DFT results

Task: estimate the DFT-r2SCAN result for tetragonal U₃Zr₂Ir₁₅ (space group P4/mmm).
Answer: unit cell volume 319.0 Å³ and number of atoms in the cell 20

Q: What does r2SCAN50 give for rhombohedral In₂Al₅P₃Bi₄ (space group R3m)?
A: The unit cell volume (hexagonal axes, Z = 3) is 1146 Å³.

Q: What does DFT-PBEsol give for tetragonal Pd₂CuAl (space group P4/mmm)?
A: The unit cell volume is 53.63 Å³ and the number of atoms in the cell is 4.

Task: estimate the DFT-PBEsol result for hexagonal TaVC₂ (space group P-6m2).
Answer: unit cell volume (4 atoms) 47.09 Å³ and volume per atom 11.77 Å³

Q: What does SevenNet-0 (machine-learned potential) give for tetragonal Ir₄CoAl₅ (space group P4/mmm)?
A: The unit cell volume (Z = 1) is 133.0 Å³.

Task: estimate the DFT-PBEsol result for tetragonal CsTlSe (space group P4/nmm).
Answer: unit cell volume (Z = 2) 221.8 Å³

Task: estimate the r2SCAN+rVV10 result for monoclinic NbO₂(ClO₂) (space group Cc).
Answer: unit cell volume 341.5 Å³, number of atoms in the cell 24 and volume per atom 14.23 Å³

Task: estimate the DFT-PBEsol result for tetragonal AgInTe₂ (space group I-42d).
Answer: unit cell volume (16 atoms) 528.1 Å³

Task: estimate the DFT-r2SCAN result for rhombohedral Li₄IrGa₂ (space group R-3m).
Answer: unit cell volume (hexagonal axes) 307.0 Å³ and number of formula units Z 3

Q: What does DFT-r2SCAN give for CdGa2O4 (space group Pnma)?
A: The unit cell volume is 286.2 Å³ and the number of formula units Z is 4.

Q: What does SevenNet-l3i5 (machine-learned potential) give for orthorhombic WMoSi₂ (space group Imm2)?
A: The unit cell volume is 121.0 Å³, the number of atoms in the cell is 8 and the volume per atom is 15.12 Å³.

Q: What does DFT-PBEsol give for wurtzite MgSe (space group P6₃mc)?
A: The unit cell volume is 104.6 Å³, the number of formula units Z is 2 and the volume per atom is 26.15 Å³.

Q: What does DFT-PBE give for zincblende GaP (space group F-43m)?
A: The unit cell volume (Z = 4) is 167.3 Å³ and the volume per atom is 20.92 Å³.

Task: estimate the SG4 result for CdPbTe2 (space group P4/mmm).
Answer: unit cell volume (4 atoms) 119.8 Å³

Task: estimate the DFT-r2SCAN result for orthorhombic Au₂TiSi (space group Cmcm).
Answer: unit cell volume (48 atoms) 781.0 Å³

Task: estimate the r2SCAN+rVV10 result for monoclinic Mn₂Te₃Se (space group Pm).
Answer: unit cell volume 149.5 Å³ and number of atoms in the cell 6

Task: estimate the DFT (LDA) result for delafossite LaCuO₂ (space group R-3m).
Answer: unit cell volume (hexagonal axes, Z = 3) 210.1 Å³

Task: estimate the DFT-r2SCAN result for tetragonal MgGaAlO₄ (space group P4₁22).
Answer: unit cell volume (28 atoms) 269.6 Å³ and volume per atom 9.630 Å³

Task: estimate the DFT-r2SCAN result for trigonal HgZnSe₂ (space group P3m1).
Answer: unit cell volume 417.0 Å³, number of formula units Z 4 and volume per atom 26.06 Å³

Task: estimate the DFT-r2SCAN result for AgRhP2S6 (space group P-31c).
Answer: unit cell volume (20 atoms) 424.8 Å³ and volume per atom 21.24 Å³

Q: What does PET-OMat-S (machine-learned potential) give for trigonal LiYTe₂ (space group P-3m1)?
A: The unit cell volume is 115.0 Å³ and the number of atoms in the cell is 4.

Task: estimate the BLYP result for cubic PtCuAl₂ (space group Fm-3m).
Answer: unit cell volume (16 atoms) 236.4 Å³ and volume per atom 14.78 Å³

Q: What does r2SCAN+U give for triclinic Cu₂₃MgO₂₄ (space group P-1)?
A: The unit cell volume (48 atoms) is 498.2 Å³.

Task: estimate the PET-OMat-S (machine-learned potential) result for trigonal In₂GaAl₃As₆ (space group P3m1).
Answer: unit cell volume 306.2 Å³ and number of formula units Z 1